Computed values

## triclinic FeTa2F12 (P-1)
r²SCAN+U+rVV10 results
electron mass (at 13° from [1−11]): 7.6 m_e
electron mass (at 15° from [1−10]): 9.6 m_e
electron mass (at 17° from [110]): 41 m_e

## tetragonal Sc2Ru5InSi2 (P4/mbm)
r²SCAN results
permittivity at 633 nm (ε1): 11
permittivity at 633 nm (ε2): 15

## orthorhombic LiGaS2
r²SCAN results
density: 2.91 g/cm³
energy above competing phases: -103 meV/atom
cohesive energy: 3.77 eV/atom
measured: density 2.94 g/cm³ (calculated X-ray density)

## MgVO(AsO4) (P212121), at 600 K
r²SCAN results
cubic forces at classical thermal displacements percent of harmonic: 23
four phonon percent of heat carrying phonons scattering: 29
tunnelling percent of conductivity: 65